Simulation summary

r²SCAN+rVV10 gives C$_{13}$H$_{14}$O$_{4}$ [P$\bar{1}$] a stiffness matrix element C$_{44}$ of 5.2 GPa, a stiffness matrix element C$_{55}$ of 4.4 GPa, a stiffness matrix element C$_{66}$ of 9.5 GPa, a stiffness matrix element C$_{14}$ of 1.2 GPa, a stiffness matrix element C$_{15}$ of 1.5 GPa and a stiffness matrix element C$_{16}$ of -1.4 GPa.
r²SCAN+rVV10 gives Ag2CdSiTe3Se [Cm] a stiffness matrix element C$_{44}$ of 17.0 GPa, a stiffness matrix element C$_{55}$ of 19.2 GPa, a stiffness matrix element C$_{66}$ of 8.7 GPa, a stiffness matrix element C$_{15}$ of 1.2 GPa, a stiffness matrix element C$_{25}$ of 2.3 GPa and a stiffness matrix element C$_{35}$ of 2.2 GPa.
r²SCAN gives Hf$_{2}$Ir$_{3}$In$_{2}$ [R$\bar{3}$m] a stiffness matrix element C$_{11}$ of 276 GPa, a stiffness matrix element C$_{12}$ of 128 GPa, a stiffness matrix element C$_{13}$ of 119 GPa, a stiffness matrix element C$_{33}$ of 246 GPa, a stiffness matrix element C$_{44}$ of 53.1 GPa and a stiffness matrix element C$_{14}$ of 14.7 GPa.